We ran PET-MAD-S 1.6 (machine-learned potential) on BaCaF4 (R-3m) and found that its unit cell volume (hexagonal axes) is 598.5 Å³, its number of atoms in the cell is 36 and its volume per atom is 16.63 Å³.
When rhombohedral CaKBr3 (R-3) is calculated with hybrid DFT (HSE06), the volume of the conventional unit cell (hexagonal axes, Z = 6) is 1110 Å³.
When Na3Sm2BiS6 (C2/m) is calculated with DFT (r2SCAN), the unit cell volume (24 atoms) is 570.5 Å³.
We ran DFT (PBEsol) on trigonal MgCaTe2 (P3m1) and found that its conventional cell volume is 152.4 Å³, its number of atoms in the cell is 4 and its volume per atom is 38.10 Å³.
When hexagonal ZrTe2 (P6_3mc) is calculated with r2SCAN+D4, the volume of the unit cell is 193.1 Å³, the number of atoms in the cell is 6 and the volume per atom is 32.19 Å³.
When cubic AlAg2Sc (Fm-3m) is calculated with DFT (r2SCAN), the volume of the unit cell is 282.5 Å³ and the number of atoms in the cell is 16.
We ran PET-OMat-S+D3(BJ) (machine-learned potential) on LiTlCl4 (C2/m) and found that its unit-cell volume is 287.0 Å³ and its number of atoms in the cell is 12.
When orthorhombic W3Ta2Ti (Cmm2) is calculated with optB88-vdW, the cell volume V is 201.6 Å³ and the number of atoms in the cell is 12.
When monoclinic MoNi2Se5 (C2/m) is calculated with r2SCAN+rVV10, the unit cell volume (32 atoms) is 596.8 Å³.
When orthorhombic Pb4AgZn3Ba4 (Imm2) is calculated with SevenNet-l3i5 (machine-learned potential), the unit cell volume (Z = 2) is 823.6 Å³.
We ran DFT (r2SCAN) on tetragonal ZnSrSbF (P4/nmm) and found that its conventional cell volume is 174.7 Å³ and its number of atoms in the cell is 8.
We ran MACE-MPA-0 (machine-learned potential) on tetragonal LiPt8 (I4/mmm) and found that its cell volume (18 atoms) is 272.8 Å³ and its volume per atom is 15.16 Å³.